Within r2SCAN+rVV10, the TaC(100)/Ti(10-10) interface is found to have a work of separation of 3.78 J/m2, a smallest cross-interface atomic separation of 2.07 Å and a junction contact potential of -0.33 eV. W6Mo5Mn (P-1, triclinic) was studied in r²SCAN, where its per-atom electron population of the occupied W(5d) states equals 4.9, its centroid of the occupied W 5d PDOS (E_F = 0) equals -2.93 eV, its per-atom electron population of the occupied Mo(4d) states equals 5.2, its centroid of the occupied Mo 4d PDOS (E_F = 0) equals -2.87 eV, its per-atom electron population of the occupied Mn(3d) states equals 5.6 and its centroid of the occupied Mn 3d PDOS (E_F = 0) equals -2.51 eV. Within HSE06, B on Al's site next to Ga on Al's site in wurtzite AlN (P63mc) is found to have a (1+/0) thermodynamic transition level above the valence band edge of 0.53 eV and a (1+/0) thermodynamic transition level below the conduction band edge of 5.07 eV. Within HSE06, monazite-type LaCrO4(011) (O-terminated, with O and LaCr beneath, from the bulk band edges) is found to have a surface electron affinity of 4.3 eV. Cs2CuH5 (I4mm, tetragonal) was studied in r²SCAN, where its E above hull equals 64 meV/atom, its cohesive energy (E_coh) equals 2.22 eV atom⁻¹ and its density equals 3.19 g/cc. Within r2SCAN0+SOC, K2CaSn2S4 (C2/m, monoclinic) is found to have a calculated direct gap E_g,dir of 2.404 eV. Within r²SCAN, HfTiNb3 (Cmcm, orthorhombic) is found to have a V_zz(Hf) of 2.85 ×10²¹ V/m², an EFG asymmetry (Hf) of 0.34, a magnitude of e²qQ/h at the Hf site of 233 MHz, a highest-frequency Hf NQR line of 49.2 MHz, a V_zz(Ti) of 0.44 ×10²¹ V/m² and an EFG asymmetry (Ti) of 0.05. Au2AgAl (P4/mmm) was studied in r²SCAN, where its imaginary part of the interband dielectric function at 0.5 eV equals 22, its imaginary part of the interband dielectric function at 0.75 eV equals 37, its imaginary part of the interband dielectric function at 1 eV equals 41, its imaginary part of the interband dielectric function at 1.25 eV equals 40, its imaginary part of the interband dielectric function at 1.5 eV equals 31 and its imaginary part of the interband dielectric function at 2 eV equals 17.